{"formula": "glassy Hf0.85Al0.15OxNy (N/(N+O) = 0.22)", "xc": "r²SCAN+rVV10", "remark": "a learned potential made the glass", "dielectric constant (electronic part)": 4.87, "static dielectric constant": 21.6}
{"formula": "amorphous Ta44Si31Hf25 oxide", "xc": "r²SCAN+rVV10", "remark": "a learned potential made the glass", "dielectric constant (electronic part)": 3.54, "static dielectric constant": 14.4}
{"formula": "glassy As39Ge26S35", "xc": "r²SCAN+rVV10", "remark": "a learned potential made the glass", "dielectric constant (electronic part)": 9.11, "static dielectric constant": 12.5}